Task: estimate the r2SCAN meta-GGA result for CaAuAs (P6$_{3}$/mmc).
Answer: L* 75, colour parameter a* -1, b* value 5 and C* (CIELAB color) 5